Calculated properties

According to r²SCAN+rVV10, Cs₂PO₄ in P2₁/m, monoclinic has an electron effective mass along b of 3.1 mₑ and an effective electron mass m*_e (∥ [101]) of 5.5 mₑ.

According to DFT-r2SCAN, KH₃FPO₄ in P2₁/c, monoclinic has an electron effective mass at 20° from the normal to the bc plane of 0.58 mₑ and an effective mass of electrons in the plane perpendicular to that direction of 0.53 mₑ.

According to r²SCAN+rVV10, BiYRb₂Te₄ in P2/m, monoclinic has an electron effective mass along b of 0.16 mₑ, an effective electron mass at 5° to the a direction of 0.33 mₑ and an electron effective mass at 5° from the normal to the ab plane of 0.85 mₑ.

According to DFT-r2SCAN, Sm3MnAlS7 in P63 has a conduction-band effective mass parallel to the ab plane of 5.1 mₑ and an electron effective mass along c of 1.5 mₑ.

According to r²SCAN+rVV10, PaLa₃K₃S₈ in R3̄m, rhombohedral has a conduction-band effective mass parallel to the ab plane of 1.3 mₑ and an electron effective mass along c of 1.2 mₑ.

At the DFT-r2SCAN level, Zn3AsP in P21/m shows an electron effective mass along b of 0.17 mₑ, an electron effective mass along an axis tilted 13 degrees from [101̄] of 0.18 mₑ and an electron effective mass along an axis tilted 9 degrees from [101] of 0.25 mₑ.

At the r²SCAN+rVV10 level, Ag₂AsCl₅ in P1, triclinic shows an effective electron mass at 8° to the a direction of 0.65 mₑ, an electron effective mass at 15° from the normal to the ab plane of 1.3 mₑ and an effective electron mass at 6° to the b* axis of 3.4 mₑ.

According to r²SCAN+U, TiCoCa₂O₆ in P2₁/c, monoclinic has an electron effective mass along b of 2.0 mₑ, an electron effective mass at 23° from the normal to the bc plane of 2.1 mₑ and an electron effective mass along an axis tilted 4 degrees from [101̄] of 9.5 mₑ.

At the DFT-r2SCAN level, SnPO₄F in Pnma, orthorhombic shows an electron effective mass along b of 0.36 mₑ, an electron effective mass along [100] of 0.54 mₑ and an electron effective mass along c of 0.64 mₑ.

According to r²SCAN+U+rVV10, KUVCl6 in P-31c has a conduction-band effective mass parallel to the ab plane of 9.2 mₑ and an electron effective mass along c of 12 mₑ.

According to r²SCAN+rVV10, BiCeTl₂Se₄ in P2/m, monoclinic has an electron effective mass along b of 0.15 mₑ, an effective electron mass m*_e (∥ [101]) of 0.19 mₑ and an electron effective mass along an axis tilted 5 degrees from [101̄] of 1.1 mₑ.

At the DFT-r2SCAN level, Nb₈BaO₁₄ in Pbam, orthorhombic shows an electron effective mass along c of 0.79 mₑ, an electron effective mass along [100] of 1.9 mₑ and an electron effective mass along b of 2.1 mₑ.